Simulation summary

We ran r2SCAN+U on K4SrNp3O12 (Im-3m) and found that its convex hull distance ΔE_hull is 0.0 meV per atom and its mass per unit volume is 5.91 g/cm^3.
When C6H18SSi2 (C2/c) is calculated with r2SCAN+rVV10, the convex hull distance ΔE_hull is 22 meV per atom, the atomization energy per atom is 4.01 eV per atom and the mass per unit volume is 1.11 g/cm^3.
We ran r2SCAN on Na5Tm4Si4O16F (I-4) (remark: 4f levels left out) and found that its convex hull distance ΔE_hull is 7 meV per atom and its mass per unit volume is 5.62 g/cm^3.
We ran r2SCAN+U on MnInGaO4 (Imma) and found that its convex hull distance ΔE_hull is 52 meV per atom and its mass per unit volume is 6.09 g/cm^3.
We ran r2SCAN+U on CsVHP3O10 (C2/c) and found that its convex hull distance ΔE_hull is 0.0 meV per atom and its mass per unit volume is 3.23 g/cm^3.
We ran r2SCAN on U3TaC4 (P2/c) and found that its convex hull distance ΔE_hull is 22 meV per atom, its atomization energy per atom is 7.26 eV per atom, its mass per unit volume is 13.86 g/cm^3 and its DFT+SOC formation energy is -0.472 eV per atom.
When Rb2MgI2Cl2 (I4/mmm) is calculated with r2SCAN+rVV10, the convex hull distance ΔE_hull is 0.0 meV per atom, the atomization energy per atom is 3.23 eV per atom, the mass per unit volume is 3.74 g/cm^3 and the DFT+SOC formation energy is -1.936 eV per atom.
We ran r2SCAN on BaSr2F6 (I4/mmm) and found that its convex hull distance ΔE_hull is 14 meV per atom, its atomization energy per atom is 5.42 eV per atom and its mass per unit volume is 4.54 g/cm^3.
We ran r2SCAN+rVV10 on BaLaAgSe3 (Cmcm) and found that its convex hull distance ΔE_hull is 0.0 meV per atom, its atomization energy per atom is 4.82 eV per atom and its mass per unit volume is 6.01 g/cm^3.
When RbTl2VBr6 (R-3) is calculated with r2SCAN+U+rVV10, the convex hull distance ΔE_hull is 50 meV per atom, the mass per unit volume is 4.99 g/cm^3 and the DFT+SOC formation energy is -1.136 eV per atom.
We ran r2SCAN+U on Cu7V6O19 (P-1) and found that its convex hull distance ΔE_hull is 6 meV per atom and its mass per unit volume is 5.20 g/cm^3.
When Li3Sb2(PO4)3 (P2_1/c) is calculated with r2SCAN, the convex hull distance ΔE_hull is 50 meV per atom, the atomization energy per atom is 4.90 eV per atom, the mass per unit volume is 3.54 g/cm^3 and the DFT+SOC formation energy is -2.196 eV per atom.
We ran r2SCAN on NaAg2GaF8 (C2/m) and found that its convex hull distance ΔE_hull is 43 meV per atom, its atomization energy per atom is 3.50 eV per atom and its mass per unit volume is 4.63 g/cm^3.
When Mg2ZnSb2 (P3m1) is calculated with r2SCAN, the convex hull distance ΔE_hull is 19 meV per atom, the atomization energy per atom is 2.34 eV per atom, the mass per unit volume is 4.81 g/cm^3 and the DFT+SOC formation energy is -0.345 eV per atom.
We ran r2SCAN on Na2PO3F (P2_12_12_1) and found that its convex hull distance ΔE_hull is 15 meV per atom, its atomization energy per atom is 4.68 eV per atom and its mass per unit volume is 2.72 g/cm^3.
When C3H6F3O3SSe2 (P-1) is calculated with r2SCAN+rVV10, the convex hull distance ΔE_hull is 272 meV per atom, the atomization energy per atom is 3.91 eV per atom and the mass per unit volume is 2.54 g/cm^3.